r²SCAN run on FeAl (space group Cm) finished: energy above hull = 43 meV/atom, cohesive energy = 4.33 eV/atom, states at Fermi level = 0.36 per eV per atom, unenhanced Sommerfeld coefficient = 1.70 mJ/(mol K²), density = 5.32 g/cm³; vs observed: FeAl (Pm-3m): density = 5.6 g/cm³
r2SCAN+rVV10 run on trigonal In2Ca2S5 (space group P-3m1) finished: vibrational entropy (50 K) = 30.6 J/(mol K), vibrational entropy (100 K) = 90.0 J/(mol K), vibrational entropy (200 K) = 198.9 J/(mol K), vibrational entropy (298 K) = 277.2 J/(mol K), vibrational entropy (600 K) = 426.6 J/(mol K), vibrational entropy (1000 K) = 540.0 J/(mol K)